Simulation summary

With r²SCAN, for one domain at 0 K, we obtain for NaNO2 (sodium nitrite) in Imm2 an unsigned longitudinal piezoelectric modulus d in the c direction of 0.8 pC/N. Calculations on AlInZnSe4 in I-4 with r²SCAN, for one domain at 0 K yield an unsigned longitudinal piezoelectric modulus d in the c direction of 0.0 pC/N.